DFT results

## Cl6PuRbTi in No. 15
DFT-HSE06 results
theoretical least direct gap: 1.66 eV

## C11H11N5O5 in No. 2
DFT-HSE06 results
theoretical least direct gap: 2.19 eV
theoretical band gap with spin-orbit coupling: 2.15 eV